Calculated properties

At the r²SCAN level, infinite-layer CuCaO$_{2}$ (+1.6% biaxial strain in the (110) plane) shows an electron-phonon coupling strength λ of 0.123 and a mean free path l$_{e}$ of conduction electrons at 300 K of 28.77 nm.